Simulation summary

Y2Mn5Co12 (R-3m) by r2SCAN → magnetic moment 36.11 μB per formula unit
W7Se10S12 (P1) by r²SCAN+rVV10 → magnetic moment per formula unit 0.00 μB
CuMg2As2O8 (P-1) by r²SCAN+rVV10 (remark: other calculations of this phase find no net moment) → magnetic moment per formula unit 1.00 μB
cubic H₆La₂Re (No. 225) by r2SCAN → total magnetic moment per formula unit 0.00 μB
tetragonal As₁₆Cd₃In₈RuSn₄ (No. 119) by r²SCAN+rVV10 (remark: the magnetic order is undecided) → magnetic moment 0.00 μB per formula unit
Li8TaNb7O24 (R3) by HSE06 → magnetic moment 0.00 μB/formula unit
tetragonal Al₃InS₆ (No. 141) by HSE06 → magnetic moment 0.00 μB/formula unit
monoclinic Br₄Cl₂ReTl₂ (No. 12) by r²SCAN+rVV10 → total magnetic moment per formula unit 0.00 μB
cubic AlIrNbTi (No. 216) by HSE06 (remark: not the ground state) → magnetic moment per formula unit 3.00 μB
hexagonal Cl₆FrTa (No. 186) by HSEsol → total magnetic moment per formula unit 0.00 μB
Mn2GeSi (P21) by r2SCAN → net moment per formula unit 4.26 μB
tetragonal AgCu₂Fe (No. 119) by LDA (remark: another spin order may be lower) → net moment per formula unit 2.75 μB
tetragonal CaF₂La₂S₃ (No. 129) by r2SCAN → net magnetic moment 0.00 μB/formula unit
orthorhombic Hf₂O₈VZr (No. 65) by HSE06 (remark: another spin order may be lower) → total magnetic moment per formula unit 1.00 μB
Cr3CoB2 (Fmm2) by r2SCAN (remark: the magnetic order is undecided) → total spin moment 0.00 μB/formula unit
cubic CoIrMnPb (No. 216) by LDA (VWN) (remark: another spin order may be lower) → total spin moment 5.05 μB per formula unit